Compound; Space group; System; Method; Result
Ac2Lu4O8IBr; I4/mmm; -; DFT-PBEsol; E_f -3.15 eV per atom
Hf2Nb2Zn intermetallic; I4/mmm; -; DFT-HSE06; volume per atom 19.0 Å3/atom
CsGaS2-mC16; C2/c; -; r²SCAN+rVV10; "Ga quadrupolar coupling magnitude 6.32 MHz; Ga NQR frequency ν_NQR (highest line) 3.17 MHz; V_zz at the S nucleus -9.76 ×10²¹ V/m²; EFG asymmetry parameter η at the S site 0.39; S quadrupolar coupling magnitude 16.4 MHz; S NQR frequency ν_NQR (highest line) 8.39 MHz"
Sc12CuIn3 intermetallic; P4/mmm; -; DFT-r2SCAN; "average Bader volume of Sc 16.7 Å^3; average Bader volume of Cu 33.0 Å^3; average Bader volume of In 40.2 Å^3"
copper manganese antimonide Cu2MnSb; P4/mmm; -; DFT-r2SCAN; "plasma frequency 4.49 eV; RMS Fermi velocity 5.27 ×10⁵ m/s; ρ_0 × λ 14.2 ×10⁻¹⁶ Ω m²; ω_p,min 4.09 eV; largest intraband plasma frequency 5.19 eV; resistivity–mean free path product along the best axis 10.6 ×10⁻¹⁶ Ω m²"
scandium indium aluminum nitride Sc2InAlN4; C2/m; -; DFT-PBEsol; volume per atom 10.8 Å3/atom
Mg2SeS; R-3m; -; DFT-r2SCAN; "binding energy E_b of the Frohlich hole polaron 93 meV; electron polaron binding energy (Fröhlich model) 56 meV"
NbVO5; Pnma; -; DFT-r2SCAN; "elastic stiffness C44 61.0 GPa; elastic stiffness C55 39.8 GPa; elastic stiffness C66 32.8 GPa"
PdCu2Zn3; P4/mmm; -; DFT-r2SCAN; "Cu quadrupolar coupling magnitude 1.91 MHz; Cu NQR frequency ν_NQR (highest line) 0.956 MHz"
monoclinic lanthanum dititanate; -; interstitial O, in the growth that favours it most; r²SCAN with HSE06 band edges; "E_form at the VBM (q = 0) 1.87 eV; E_form at the VBM (q = -1) 5.09 eV; E_form at the VBM (q = -2) 6.91 eV"
strontium lanthanum antimonide Sr3La2Sb4; P21; -; DFT-r2SCAN; magnetic moment per atom 0.00 μ_B/atom
Ca5CuO6; C2/m; -; DFT-r2SCAN; "distance to the convex hull 94 meV atom⁻¹; E_coh per atom 5.34 eV per atom; mass per unit volume 3.81 g/cm^3"